Simulation summary

[r2SCAN+rVV10] trigonal TlYGeBr6 (P312, #149): electron eff. mass (ab plane) = 1.5 mₑ, electron m* (∥ c) = 0.95 mₑ
[DFT (r2SCAN)] monoclinic AgBi2S3F (P2_1/m, #11): modulus of rigidity = 12.4 GPa, elastic modulus = 33.9 GPa, Poisson's ratio = 0.37, density = 6.97 g/cc, bulk modulus = 37.5 GPa, universal anisotropy index A^U = 4.4